TlIO3 (R3m), holes by HSE06 + SOC → Seebeck coefficient at 600 K and a carrier concentration of 1e+18 cm⁻³ 635 μV K⁻¹, Seebeck coefficient at 600 K and a carrier concentration of 1e+19 cm⁻³ 438 μV K⁻¹, Seebeck coefficient at 600 K and a carrier concentration of 1e+20 cm⁻³ 249 μV K⁻¹, Seebeck coefficient at 600 K and a carrier concentration of 1e+21 cm⁻³ 134 μV K⁻¹
Mg3Hf2TiN6 (C2/m), electrons by r2SCAN + SOC (remark: The undoped crystal's own electrons and holes change the coefficient by 10 μV/K or more up to 10¹⁸ per cm³ at 900 K, and the second set's often at heavier doping and lower temperature too. Those values hang on the gap, and on giving electrons and holes the same relaxation time. r2SCAN usually makes a gap too narrow. HSE06 gives these bands a gap of 1.73 eV) → Seebeck coefficient at 600 K and a carrier concentration of 1e+18 cm⁻³ -612 μV K⁻¹, Seebeck coefficient at 600 K and a carrier concentration of 1e+19 cm⁻³ -415 μV K⁻¹, Seebeck coefficient at 600 K and a carrier concentration of 1e+20 cm⁻³ -229 μV K⁻¹, Seebeck coefficient at 600 K and a carrier concentration of 1e+21 cm⁻³ -78 μV K⁻¹
AgAlSnSe4 (I-4, no. 82), free holes by HSE06 + SOC → Seebeck coefficient at 600 K and a carrier concentration of 1e+18 cm⁻³ 640 μV K⁻¹, Seebeck coefficient at 600 K and a carrier concentration of 1e+19 cm⁻³ 445 μV K⁻¹, Seebeck coefficient at 600 K and a carrier concentration of 1e+20 cm⁻³ 276 μV K⁻¹, Seebeck coefficient at 600 K and a carrier concentration of 1e+21 cm⁻³ 153 μV K⁻¹
ScWN3 (P21/m), electrons by HSE06 + SOC → Seebeck coefficient at 600 K and a carrier concentration of 1e+18 cm⁻³ -565 μV K⁻¹, Seebeck coefficient at 600 K and a carrier concentration of 1e+19 cm⁻³ -368 μV K⁻¹, Seebeck coefficient at 600 K and a carrier concentration of 1e+20 cm⁻³ -189 μV K⁻¹, Seebeck coefficient at 600 K and a carrier concentration of 1e+21 cm⁻³ -96 μV K⁻¹